| Crystal | Symmetry | Case | Theory | Remark | Result |
|---|---|---|---|---|---|
| Y$_{3}$Pt | Cmcm, no. 63 | - | r²SCAN | - | number of electrons in occupied 4d states per Y atom 2.0; E$_{F}$-referenced center of mass of the occupied Y 4d partial DOS -1.56 eV; number of electrons in occupied 5d states per Pt atom 8.9; E$_{F}$-referenced center of mass of the occupied Pt 5d partial DOS -3.70 eV |
| HfTi$_{7}$N$_{4}$(010) surface | Imm2, no. 44 | 3.5 Å film | PBEsol | - | density of states within about 0.2 eV of the Fermi energy 0.851 states/eV per atom |
| La3CoIn3Sn2 | P-62m | - | r²SCAN | - | G 39.8 GPa; modulus of elasticity in tension 98.0 GPa; Poisson's ratio σ 0.23; mass per unit volume 7.30 g/cm³; B 60.4 GPa; Ranganathan–Ostoja-Starzewski anisotropy index 0.34 |
| LiSbF$_{6}$ | R$\bar{3}$, no. 148 | - | r²SCAN | - | electron Fröhlich coupling constant 4.50; stabilisation energy of the electron polaron 273 meV; m*$_{pol}$ (electron) 3.1 m_e; mean polar LO phonon energy 57 meV |
| Ra$_{2}$U$_{2}$O$_{7}$ | Cmcm, no. 63 | - | r²SCAN+U | - | average volume per atom 18.5 Å³/atom |
| TiVO$_{4}$ | P2/c, no. 13 | - | r²SCAN+U | - | mass per unit volume 4.49 g/cm³ |
| NbTe$_{2}$–Si(001) interface | - | - | r²SCAN with HSE06 band edges | this method failed its lab check | n-type Schottky barrier height 0.43 eV; p-type Schottky barrier height 0.69 eV |
| SiBCNH$_{3}$Cl$_{5}$ | P2$_{1}$/m, no. 11 | - | r²SCAN+rVV10 | elastically unstable | single-crystal elastic constant C44 0.3 GPa; single-crystal elastic constant C55 6.4 GPa; single-crystal elastic constant C66 1.3 GPa; single-crystal elastic constant C15 2.4 GPa; single-crystal elastic constant C25 0.1 GPa; single-crystal elastic constant C35 -1.6 GPa |
| Sc$_{2}$Ir$_{5}$SiB$_{2}$ | P4/mbm, no. 127 | n-type carriers | r²SCAN + SOC | The undoped crystal's own electrons and holes change the coefficient by 10 μV/K or more up to 10²¹ per cm³ at 300 K, up to 10²¹ at 600 K and up to 10²¹ at 900 K, and the second set's often at heavier doping and lower temperature too. Those values hang on the overlap, and on giving electrons and holes the same relaxation time. r2SCAN can close a real gap. HSE06 gives these bands no gap | Seebeck coefficient S at T = 900 K and doping concentration 1e+18 cm⁻³ -53 μV/K; Seebeck coefficient S at T = 900 K and doping concentration 1e+19 cm⁻³ -53 μV/K; Seebeck coefficient S at T = 900 K and doping concentration 1e+20 cm⁻³ -52 μV/K; Seebeck coefficient S at T = 900 K and doping concentration 1e+21 cm⁻³ -44 μV/K |
| Zr$_{6}$Ni$_{2}$N | C2/m, no. 12 | - | r²SCAN | - | Wulff shape elongation 1.01; Wulff shape flatness 1.024; surface area fraction of the dominant form on the equilibrium crystal shape 27 %; area-weighted mean surface energy from the Wulff construction 1.89 J/m^2; formation energy of a 5-nanometer particle -0.405 eV atom⁻¹; particle sphericity from the Wulff construction 0.95 |
| Cs$_{5}$PS$_{4}$Cl$_{2}$ | Amm2, no. 38 | - | r²SCAN+rVV10 | - | energy above the hull (EAH) 85 meV per atom; atomization energy per atom 3.39 eV atom⁻¹; mass per unit volume 3.28 g/cm³ |
| Mg$_{6}$Se$_{5}$S | C2/m, no. 12 | - | r²SCAN | - | frequency of the highest phonon mode 341 cm⁻¹; arithmetic mean of the phonon frequencies 176 cm⁻¹; Debye characteristic temperature from the first moment of the phonon spectrum 337 K; widest phononic band gap 0 cm⁻¹; E$_{ZPE}$ 32.7 meV per atom; mass-specific isochoric heat capacity at 298 K 0.489 kJ/(kg K) |
| CdZn$_{4}$O$_{5}$ | I$\bar{4}$m2, no. 119 | - | r²SCAN | signs depend on the cell's orientation | piezoelectric constant d15 -22.5 pC/N; piezoelectric constant d31 -6.9 pC/N |
| Hg$_{2}$MgZn$_{3}$S$_{6}$ | Cm, no. 8 | +6.75% shear strain between [001] and [010] | r²SCAN | - | lowest q = 0 optical phonon frequency ν$_{opt}$ (minus sign if imaginary) 20.07 cm⁻¹ |
| BeHg$_{4}$SSe$_{4}$ | R3m, no. 160 | - | r²SCAN | without LO-TO splitting | maximum zone-center phonon frequency (no LO-TO splitting) 527 cm⁻¹ |
| LiAcMgSe$_{3}$ | P2$_{1}$/m, no. 11 | - | r²SCAN | - | energy above the hull (EAH) 47 meV per atom; atomization energy per atom 4.19 eV atom⁻¹; mass per unit volume 5.59 g/cm³; formation energy per atom including spin-orbit coupling -1.789 eV atom⁻¹ |
| La$_{4}$As$_{2}$O$_{3}$S$_{6}$ | Iba2, no. 45 | - | r²SCAN | - | switching energy barrier ΔE (upper limit) 97.0 meV per atom; potential-well depth of the polar phase (upper limit) 97.0 meV per atom; upper bound on the ideal switching field 57.1 MV/cm; energy difference ΔE (non-polar reference minus polar structure) 97.0 meV per atom |
| TaNiIr | Cmcm, no. 63 | - | r²SCAN | - | optical dielectric constant (real part, 633 nm) 3.3; optical dielectric constant (imaginary part, 633 nm) 21 |
| rhombohedral LiTaO$_{3}$ | R3c, no. 161 | migration of the argon interstitial, neutral charge state | r²SCAN | - | migration barrier in all three dimensions 2.43 eV |
| NaScGaZr2N5 | R3m | - | HSE06 | - | calculated electronic band gap 2.00 eV |
| KAuS$_{2}$ | P4/mbm, no. 127 | - | r²SCAN+rVV10 | - | electron DOS mass m$_{de}$ 3.0 m_e; effective density of states in the conduction band at room temperature 1.3e+20 per cm³; energy separation to the next conduction band 0.00 eV; effective mass (holes) 2.0 m_e; valence-band density-of-states effective mass 2.1 m_e; effective density of states in the valence band at room temperature 7.8e+19 per cm³ |
| C$_{16}$H$_{10}$N$_{4}$ | P$\bar{1}$, no. 2 | - | r²SCAN+rVV10 | - | energy above the hull (EAH) 167 meV per atom; atomization energy per atom 5.53 eV atom⁻¹; mass per unit volume 1.55 g/cm³ |
| Fm-3m Al(100) on I4/mmm Ba2SnO4(001) | - | - | r²SCAN+rVV10 | - | minimum distance across the interface d$_{min}$ 1.80 angstrom; interfacial dipole 2.93 eV |
| Sc$_{3}$NiB$_{7}$ | Cmcm, no. 63 | - | r²SCAN | - | EFG V$_{zz}$ (Ni) 2.89 ×10²¹ V/m²; EFG asymmetry parameter η at the Ni site 0.15; magnitude of the Ni quadrupole coupling constant 11.3 MHz; highest ν$_{NQR}$(Ni) 5.69 MHz |